Cs1 Pu1 S4 Si1 (space group P1̄, no. 2)
functional: r²SCAN+rVV10
m_e*: 9.40 m_0